{"formula": "fluorite-type PtGa2", "sg": "Fm-3m", "xc": "r2SCAN", "cell volume [Å³]": 209.0, "number of atoms in the cell": 12}
{"formula": "NbCo intermetallic", "sg": "Pm-3m", "xc": "PBEsol", "cell volume [Å³]": 28.10, "number of formula units Z": 1}
{"formula": "NbCo2Si (niobium cobalt silicide)", "sg": "Fm-3m", "xc": "HSE06", "cell volume (Z = 4) [Å³]": 201.1, "volume per atom [Å³]": 12.57}
{"formula": "Hf2TiO6", "sg": "Immm", "xc": "PBE", "cell volume (18 atoms) [Å³]": 187.5}
{"formula": "Ruddlesden-Popper barium orthoplumbate", "xc": "PW91", "cell volume (Z = 2) [Å³]": 260.7}
{"formula": "Y3InN4", "sg": "Cmmm", "xc": "LDA", "cell volume (Z = 2) [Å³]": 217.4, "volume per atom [Å³]": 13.58}
{"formula": "ordered PbTe0.5S0.5", "sg": "P4/mmm", "xc": "PBE", "cell volume [Å³]": 125.9, "number of atoms in the cell": 4, "volume per atom [Å³]": 31.47}
{"formula": "FeCo2Al4 intermetallic", "sg": "I4/mmm", "xc": "r2SCAN", "remark": "doubtful", "cell volume [Å³]": 182.7, "number of atoms in the cell": 14, "volume per atom [Å³]": 13.05}
{"formula": "YAl3N4 (yttrium aluminum nitride)", "sg": "Cm", "xc": "r2SCAN", "cell volume [Å³]": 195.5, "number of atoms in the cell": 16}
{"formula": "ZnSn intermetallic", "sg": "P63/mmc", "xc": "r2SCAN", "cell volume [Å³]": 87.12, "number of formula units Z": 2}
{"formula": "GaZr6N4", "sg": "Cmcm", "xc": "r2SCAN", "cell volume [Å³]": 630.1, "number of formula units Z": 4, "volume per atom [Å³]": 14.32}
{"formula": "Cu2Be3S5 (copper beryllium sulfide)", "sg": "I-4m2", "xc": "PBE", "cell volume [Å³]": 314.2, "number of atoms in the cell": 20, "volume per atom [Å³]": 15.71}